Computed values

r2SCAN meta-GGA predicts that Zr$_5$AuBi$_3$ [#193] has a minimum zirconium–gold bond distance d$_{min}$ of 2.84 Å, a Zr–Zr nearest-neighbor distance of 2.98 Å and a minimum zirconium–bismuth bond distance d$_{min}$ of 3.04 Å. r2SCAN meta-GGA predicts that ScMo$_2$Mn$_9$ [#5] has a Mn–Mn nearest-neighbor distance of 2.37 Å, a minimum molybdenum–manganese bond distance d$_{min}$ of 2.79 Å and a minimum scandium–manganese bond distance d$_{min}$ of 2.82 Å. r2SCAN meta-GGA predicts that ScTiAs [#129] has a minimum titanium–arsenic bond distance d$_{min}$ of 2.71 Å and a minimum scandium–arsenic bond distance d$_{min}$ of 2.79 Å. r2SCAN meta-GGA predicts that Cd$_7$P$_{10}$ [#43] has a P–P nearest-neighbor distance of 2.15 Å and a minimum cadmium–phosphorus bond distance d$_{min}$ of 2.53 Å. r2SCAN meta-GGA predicts that hexagonal α-Al$_2$S$_3$ has a minimum aluminum–sulfur bond distance d$_{min}$ of 2.23 Å. r2SCAN meta-GGA predicts that Ba$_{10}$CuRu$_4$O$_{20}$ [#87] has a minimum ruthenium–oxygen bond distance d$_{min}$ of 1.92 Å, a minimum copper–oxygen bond distance d$_{min}$ of 1.99 Å and a minimum barium–oxygen bond distance d$_{min}$ of 2.68 Å. r2SCAN meta-GGA gives Sc$_8$P$_3$Se$_4$S [#166] a minimum scandium–phosphorus bond distance d$_{min}$ of 2.59 Å, a minimum scandium–sulfur bond distance d$_{min}$ of 2.63 Å and a minimum scandium–selenium bond distance d$_{min}$ of 2.76 Å. r2SCAN meta-GGA gives Li3AlH6 [R-3] a minimum aluminum–hydrogen bond distance d$_{min}$ of 1.73 Å and a minimum lithium–hydrogen bond distance d$_{min}$ of 1.89 Å. r2SCAN meta-GGA predicts that Y$_2$Mg [#123] has a minimum yttrium–magnesium bond distance d$_{min}$ of 3.30 Å and an Y–Y nearest-neighbor distance of 3.56 Å. r2SCAN meta-GGA predicts that Tl$_2$F$_3$ [#12] has a minimum thallium–fluorine bond distance d$_{min}$ of 2.12 Å. r2SCAN meta-GGA predicts that W$_6$MoCr [#65] has a W–W nearest-neighbor distance of 2.69 Å, a minimum tungsten–chromium bond distance d$_{min}$ of 2.70 Å and a minimum tungsten–molybdenum bond distance d$_{min}$ of 2.72 Å. r²SCAN+rVV10 gives SrTh$_2$Se$_5$ [#14] a minimum thorium–selenium bond distance d$_{min}$ of 2.84 Å and a minimum strontium–selenium bond distance d$_{min}$ of 3.10 Å.